We ran r2SCAN+D3(BJ)-ATM on Li2BaSrSb2 (P-3m1, no. 164) and found that its unit cell volume is 176.8 Å³, its number of atoms in the cell is 6 and its volume per atom is 29.47 Å³.
When BaMg2CdGa (I4mm, no. 107) is calculated with HSE06, the unit cell volume is 280.1 Å³ and the number of formula units Z is 2.
We ran TM on SrSnN (P4/nmm, no. 129) and found that its unit cell volume (Z = 2) is 124.4 Å³ and its volume per atom is 20.74 Å³.
We ran PBEsol on stannite-type Cu2ZnSnS4 and found that its conventional cell volume is 311.1 Å³, its number of atoms in the cell is 16 and its volume per atom is 19.44 Å³.
When GaAl2As2Sb (Imm2, no. 44) is calculated with PBE+D3(BJ), the unit cell volume is 297.1 Å³ and the number of atoms in the cell is 12.
When Al2AsBi (P3m1, no. 156) is calculated with PBE, the volume of the conventional unit cell (Z = 1) is 112.3 Å³ and the volume per atom is 28.07 Å³.
We ran SevenNet-0 (machine-learned potential) on Ru2CoAl3 (P4/nmm) and found that its cell volume V (12 atoms) is 156.0 Å³.
When B2 FeCo (Pm-3m, no. 221) is calculated with PBEsol, the conventional cell volume is 21.94 Å³ and the number of formula units Z is 1.
We ran r²SCAN on RhPd2As6 (P21/c) and found that its conventional cell volume (Z = 4) is 661.0 Å³.
When PbSnSTe (Cm, no. 8) is calculated with PBE, the cell volume (8 atoms) is 240.2 Å³ and the volume per atom is 30.02 Å³.
When ZrPd2Au (I4/mmm, no. 139) is calculated with EAM (force field), the cell volume V is 142.3 Å³ and the number of formula units Z is 2.
When TiSiO4 (I-4m2, no. 119) is calculated with rigid-ion Morse (force field), the cell volume V is 122.1 Å³ and the number of atoms in the cell is 12.